According to a constant relaxation time in r²SCAN, AlGaO3 [R-3] (temperature: 300, doping: 20) has a S (n-type, 10²⁰ cm⁻³, 300 K, constant τ) of -49 μV/K and a Seebeck coefficient at 300 K and a hole concentration of 10²⁰ cm⁻³ in the constant relaxation time approximation of 337 μV/K.